Calculated properties

r2SCAN+U predicts that K$_2$NiSnO$_4$ (C2, monoclinic) has a N$_V$ (300 K) of 8.7e+19 cm⁻³, a VB1–VB2 splitting in the spin channel of the VBM of 0.36 eV and an energy distance to the opposite-spin VBM of 0.06 eV.
r2SCAN shifted to the HSE06 gap predicts that Cs$_3$K$_3$MgF$_8$ (R$\bar{3}$m, rhombohedral) has a static refractive index n(0) of 1.43, an electronic dielectric constant of 2.05, a refractive index at a wavelength of 589 nm of 1.44, a static electronic birefringence of 0.002, a birefringence at 589 nm of 0.002 and a ν$_d$ of 85.
DFT-r2SCAN predicts that La$_6$Ir$_3$As (P2$_1$/m, monoclinic) has a shortest La–Ir bond length of 2.78 Å and a shortest La–As bond length of 3.14 Å.
DFT-PBEsol predicts that CaZrIr$_2$ (P4/mmm, tetragonal) (-4.5% biaxial strain in the (001) plane, other dimensions held) has a lowest zone-center optical phonon frequency (negative if imaginary) of 97.80 cm^-1.
DFT-r2SCAN predicts that Nb$_3$O$_7$F (Cm, monoclinic) (at 300 K) has a third-order force as a percentage of the second-order force for classical thermal displacements of 14, a percent 4-phonon contribution to τ⁻¹ of heat-carrying phonons of 10 and a percentage of κ$_{lat}$ carried by phonon coherences of 8.
r2SCAN+rVV10 gives K4HgAs2 (R-3m) a K 3p PDOS per atom integrated over occupied states of 6.0, a band center ε_3p − E$_{VBM}$ of occupied K states of -14.48 eV, a Hg 5d PDOS per atom integrated over occupied states of 9.9, a band center ε_5d − E$_{VBM}$ of occupied Hg states of -7.04 eV, an As 4s PDOS per atom integrated over occupied states of 1.8 and a band center ε_4s − E$_{VBM}$ of occupied As states of -9.36 eV.
DFT-PBEsol gives LiTi2Fe2Rh4Ge3 (P-3m1) a magnetic moment per atom of 0.00 μ_B/atom.
r2SCAN+rVV10 gives amorphous SiAlZrO$_x$ (Si:Al:Zr = 53:40:7) (remark: a learned potential made the glass) a material density of 2.71 g/cm³.
r2SCAN+rVV10 gives La$_2$Y$_4$Sb$_3$N$_2$ (I4/mmm, tetragonal) an unscreened Drude plasma frequency ħω_p of 2.52 eV, a minimum principal-axis bare plasma energy ħω_p,min of 0.66 eV, an energy of the lowest plasmon mode of 11.13 eV, a total solar absorptance of an opaque surface of 64 %, a VLT (10 nm film) of 49 % and a hyperbolic bandwidth of 0.06 eV.
DFT-HSE06 gives L10 VPt an average Fermi velocity of 8.873 10⁵ m/s.
MACE-MPA-0 (machine-learned potential) predicts that GaAlBi$_2$ (Fdd2, orthorhombic) has a mean atomic volume of 32.8 Å3/atom.
DFT-HSE06 predicts that YCu$_2$InO$_4$ (P$\bar{3}$m1, trigonal) has a computed E$_g$ of 1.91 eV.
r2SCAN with HSE06 band edges gives a N$_{O}$ center in Au$_3$ScO$_6$ (P$\bar{1}$, triclinic) (site 2i at 0.32 0.65 0.67) a transition level ε(+/0) measured from the VBM of 0.30 eV, a transition level ε(+/0) measured down from the CBM of 2.23 eV, a transition level ε(0/-) measured from the VBM of 2.05 eV and a transition level ε(0/-) measured down from the CBM of 0.49 eV.
DFT-r2SCAN gives Co$_5$Al$_4$Si (P4/mmm, tetragonal) (remark: metallic, and in good metals electrons carry most of the heat) a Pugh's ratio B/G of 1.69, a longitudinal elastic wave velocity (v$_l$) of 7.48 km s⁻¹, a v$_t$ of 4.30 km s⁻¹, a mean sound speed of 4.78 km s⁻¹, a Debye temperature (Θ$_D$) of 637 K and a κ$_{min}$ of 1.8 W/m·K.
DFT-r2SCAN predicts that Sc$_2$Ru$_2$C$_3$ (C2/m, monoclinic) has a compression modulus of 180 GPa.
DFT-r2SCAN gives Zr$_2$NiGa$_2$ (C2/m, monoclinic) a resistivity–mean free path product along the worst axis of 25.0 ×10⁻¹⁶ Ω m² and a transport spin polarization P$_t$ of 19 %.
DFT-r2SCAN predicts that TiVSi (Pnma, orthorhombic) has a CIE 1976 lightness of 76, a CIELAB a* (+ red, − green) of 1, a b* coordinate in CIELAB colour space of 1 and a CIELAB chroma C* of 1.
DFT-HSE06 gives K$_4$Ho$_3$BiTe$_8$ (R$\bar{3}$m, rhombohedral) (remark: 4f levels left out) a computed E$_g$ of 2.34 eV.
r2SCAN+rVV10 predicts that Rb5AuH4 (C2/m) has a computed min. direct gap of 2.66 eV and a computed SOC-corrected band gap of 2.58 eV.
B3PW91 predicts that In3Ga2AlAs6 (Pmm2) has a computed minimum direct energy gap of 1.250 eV.
DFT-r2SCAN gives Ni$_2$Pt$_2$Cu$_3$ (C2/m, monoclinic) a d(log moment)/d(log volume) of 1.30 and a bulk modulus under hydrostatic loading of 201 GPa.
r2SCAN+rVV10 gives PtF6 (Pnma) a J$_s$ of 0.26 T and an electron spin polarisation at ε$_F$ of -100 %.
DFT-r2SCAN gives Ag5Zn2 (C2/c) a volume-specific absorption cross-section σ$_{abs}$/V of a small sphere in H₂O (400–700 nm) of 20 μm²/μm³ and a volume-specific absorption cross-section σ$_{abs}$/V of a small sphere in H₂O (700–1350 nm) of 1.2 μm²/μm³.
DFT-r2SCAN predicts that Sr$_3$PaO$_6$ (P2$_1$/c, monoclinic) has a ΔH$_f$ of -3.20 eV atom⁻¹.
DFT-r2SCAN predicts that Ti3Co2Ga (P4/mmm) has a reflectance at a wavelength of 450 nm of 51 %, a reflectance at a wavelength of 550 nm of 51 %, a reflectance at a wavelength of 633 nm of 50 % and a reflectance at a wavelength of 650 nm of 50 %.
DFT-PBEsol predicts that Sc$_2$AlHg (Fm$\bar{3}$m, cubic) has a lowest zone-center optical phonon frequency (negative if imaginary) of 111.0 cm^-1.
DFT-r2SCAN predicts that Ta$_6$MnSn$_2$ (P$\bar{6}$2m, hexagonal) has a d(log moment)/d(log volume) of 6.06 and a bulk modulus under hydrostatic loading of 181 GPa.
DFT-r2SCAN predicts that RuTaO$_4$ (P2$_1$2$_1$2, orthorhombic) has a largest local moment of 0.57 Bohr magnetons, a J$_s$ of 0.00 T and an energy advantage of parallel spin alignment over the best alternative arrangement of -7 meV per magnetic atom.
DFT-r2SCAN predicts that a neutral V$_{Zn}$ center in MgZnO$_2$ (R$\bar{3}$m, rhombohedral) (Zn-rich) has a formation energy of 5.43 eV.
r2SCAN+rVV10 gives Im-3m Nb(110) on P-421m BaTe3(100) a shortest nearest-neighbor distance across the interface of 2.73 Å and an interface dipole potential of -0.69 eV.
DFT (LDA) predicts that LiMgVO$_4$ (Cmcm, orthorhombic) has a ΔH$_f$ of -2.80 eV atom⁻¹.
r2SCAN+rVV10 gives I4/mmm Bi2O2Se(101) on R-3m RbLuO2(0001) an ideal work of separation (W$_{sep}$) of 0.25 J m-2 and a shortest nearest-neighbor distance across the interface of 3.18 Å.